| compound | symmetry | method | remark | result |
|---|---|---|---|---|
| Cs2CaSiO4 | No. 29 | r2SCAN | - | magnetic moment 0.00 μB per formula unit |
| DyPtAs | No. 194 | r2SCAN | 4f moments left out | magnetic moment 0.00 μB per formula unit |
| CrOBr | No. 59 | r2SCAN+rVV10 | - | total spin moment 3.0 μB/formula unit |
| NaBaSb | No. 189 | r2SCAN | - | net moment per formula unit 0.00 μB |
| Zr6FeAl2 | No. 189 | PBEsol | - | total spin moment per formula unit 0.00 μB |
| YAgGa | No. 12 | r2SCAN | - | net moment per formula unit 0.00 μB |
| KNbCl6 | No. 188 | r2SCAN+rVV10 | - | net moment 0.00 μB/formula unit |
| Ba24Sr11InO36 | No. 6 | r2SCAN | the magnetic order is undecided | magnetic moment 1.00 μB/formula unit |
| VF4 | No. 64 | r2SCAN+U+rVV10 | - | magnetic moment 0.00 μB/formula unit |
| Li2IrBr6 | P-31m | LAK | another spin order may be lower | net moment 1.02 μB/formula unit |
| Fe3Ga2Ge4 | Cmcm | LDA | doubtful: the result may owe much to the strain of another method's geometry; other calculations of this phase find no net moment | total spin moment 1.10 μB/formula unit |
| BaCa2TiO5 | Immm | r2SCAN | - | net moment per formula unit 0.00 μB |
| LiMg2Co3O8 | No. 160 | LAK | another spin order may be lower | magnetic moment per formula unit 9.54 μB |
| InSbS2 | No. 1 | r2SCAN | - | net moment 0.00 μB/formula unit |
| Zr2Ti3N6 | No. 2 | r2SCAN | - | net moment 0.00 μB/formula unit |
| HfMnIr2 | No. 225 | PBEsol+SOC | - | net moment m per formula unit 4.83 μ_B |